Calculated properties

compound  symmetry  functional  volume-normalized absorption cross section of a small nanosphere in water (400–700 nm) [μm²/μm³]  volume-normalized absorption cross section of a small nanosphere in water (700–1350 nm) [μm²/μm³]
intermetallic Ga$_{4}$Al$_{2}$Sn  P$\bar{1}$  r2SCAN  3.1  0.94
intermetallic YMg$_{2}$Au$_{3}$  P$\bar{3}$m1  r2SCAN  25  2.6
intermetallic SrBi$_{5}$  Cmmm  r2SCAN+rVV10  11  2.8
ScMg2Rh3  P-3m1  r2SCAN  22  6.8
Hf2PdAl  P4/nmm  r2SCAN  17  5.7
intermetallic HfRhSn  P$\bar{6}$2m  r2SCAN  9.3  4.0
CeS2  Pnma  r2SCAN  3.3  0.86
intermetallic Ca$_{3}$LaAu$_{2}$  Pmc2$_{1}$  r2SCAN  40  5.9
Zr5Ge2As  I4/mcm  r2SCAN  14  6.2
antiperovskite Ce$_{3}$AlC  -  r2SCAN  18  5.1
CeCu3Mn4O12  Im-3  r2SCAN+U  13  11
Hf2PdSb3  P-4m2  r2SCAN  15  5.4